## γ-TiAl, uniaxial strain ε = +0.75% along [110]
MACE-MPA-0 (machine-learned potential) results
E(ε) − E(0): 0.307 meV/atom
uniaxial stress (+ tensile, − compressive): 0.810 GPa

## wolframite-type NiMoO4, uniaxial strain ε = -1.2% along [100]
PET-OMat-S (machine-learned potential) results
remark: not the ground state
E(ε) − E(0): 0.732 meV/atom
uniaxial stress (+ tensile, − compressive): -1.799 GPa